Simulation summary

Task: estimate the r²SCAN result for a-Fe$_{45}$Co$_{28}$B$_{15}$Zr$_{12}$ (remark: a learned potential made the glass).
Answer: S$_{vib}$ at T = 300 K 3.31 k_B per atom and ZPE 43.4 meV atom⁻¹

Task: estimate the PBEsol+DMFT result for Ni$_{7}$Ge in P$\bar{6}$m2.
Answer: γ 91.36 mJ/(mol K²)

Q: What does PBEsol+DMFT give for MoN in Pnma?
A: The γ is 1.996 mJ/(mol K²).

Task: estimate the r²SCAN result for Ga$_{3}$ZnRh$_{4}$La$_{2}$ in P$\bar{4}$m2.
Answer: energy above the hull (EAH) 11 meV atom⁻¹, atomization energy per atom 4.80 eV atom⁻¹, DOS at the Fermi level 0.45 per eV per atom, γ$_{band}$ 10.5 mJ/(mol K²) and ρ 8.54 g cm⁻³

Q: What does r²SCAN give for Ag$_{2}$SrSe$_{2}$ in P$\bar{3}$m1?
A: The entropy at 298.15 K is 232.65 J/(mol K).

Task: estimate the r²SCAN result for Cu$_{3}$Pd$_{4}$V in P4/mmm.
Answer: energy above the hull (EAH) 0.0 meV atom⁻¹, atomization energy per atom 4.30 eV atom⁻¹, DOS at the Fermi level 0.15 per eV per atom, γ$_{band}$ 2.88 mJ/(mol K²) and ρ 10.3 g cm⁻³

Task: estimate the r²SCAN+U result for MgFeO3 in R-3.
Answer: vibrational entropy S$_{vib}$ at T = 50 K 2.0 J/(mol K), vibrational entropy S$_{vib}$ at T = 100 K 11.5 J/(mol K), vibrational entropy S$_{vib}$ at T = 200 K 44.5 J/(mol K), vibrational entropy S$_{vib}$ at T = 298 K 77.5 J/(mol K), vibrational entropy S$_{vib}$ at T = 600 K 152.0 J/(mol K) and vibrational entropy S$_{vib}$ at T = 1000 K 212.5 J/(mol K)

Q: What does PBEsol+DMFT give for AlTaTiC in P6$_{3}$mc?
A: The γ is 2.944 mJ/(mol K²).

Task: estimate the PBEsol+DMFT result for Pd$_{2}$CoAuAs$_{2}$ in P$\bar{4}$m2.
Answer: γ 21.474 mJ/(mol K²)

Task: estimate the r²SCAN result for Zn$_{10}$Ag$_{2}$La in Fmmm.
Answer: energy above the hull (EAH) 72 meV atom⁻¹, atomization energy per atom 2.04 eV atom⁻¹, DOS at the Fermi level 0.33 per eV per atom, γ$_{band}$ 10.1 mJ/(mol K²) and ρ 7.79 g cm⁻³

Q: What does r²SCAN give for SnAg$_{4}$Sb in P4/mmm?
A: The energy above the hull (EAH) is 112 meV atom⁻¹, the atomization energy per atom is 2.77 eV atom⁻¹, the DOS at the Fermi level is 0.39 per eV per atom, the γ$_{band}$ is 5.46 mJ/(mol K²), the ρ is 9.13 g cm⁻³ and the formation energy with SOC is 0.108 eV atom⁻¹.

As measured, CeFe4Sb12 (Im-3) has a Sommerfeld coefficient of 63.8 mJ/(mol K²) (filled skutterudite).
Task: estimate the r²SCAN result for CeFe4Sb12 in Im-3.
Answer: energy above the hull (EAH) 47 meV atom⁻¹, atomization energy per atom 3.25 eV atom⁻¹, DOS at the Fermi level 0.22 per eV per atom, γ$_{band}$ 8.8 mJ/(mol K²), ρ 7.95 g cm⁻³ and formation energy with SOC -0.119 eV atom⁻¹

Q: What does PBEsol+DMFT give for TaNbAu4 in Cmmm?
A: The γ is 5.454 mJ/(mol K²).

Task: estimate the PBEsol+DMFT result for GaCr$_{2}$N in R3m.
Answer: γ 23.192 mJ/(mol K²)

Task: estimate the r²SCAN result for Mn$_{6}$CaP$_{4}$ in P$\bar{6}$m2.
Answer: energy above the hull (EAH) 84 meV atom⁻¹, atomization energy per atom 3.85 eV atom⁻¹, DOS at the Fermi level 0.52 per eV per atom, γ$_{band}$ 13.4 mJ/(mol K²) and ρ 5.09 g cm⁻³

Q: What does r²SCAN give for V4Rh5In in P4/mmm?
A: The energy above the hull (EAH) is 49 meV atom⁻¹, the atomization energy per atom is 5.24 eV atom⁻¹, the DOS at the Fermi level is 0.69 per eV per atom, the γ$_{band}$ is 16.2 mJ/(mol K²) and the ρ is 9.73 g cm⁻³.